PBEsol+DMFT run on NiCu4Ag4 (I4/mmm, #139) finished: γ = 9.801 mJ/(mol K²)
DFT-r2SCAN run on CeSc3Ru3 (R3m, #160) finished: energy above the ground-state hull = 4 meV per atom, crystal binding energy relative to isolated atoms = 5.53 eV/atom, DOS(EF) = 0.46 per eV per atom, unrenormalised electronic heat capacity coefficient = 7.63 mJ/(mol K²), volumetric mass density = 7.22 g/cm3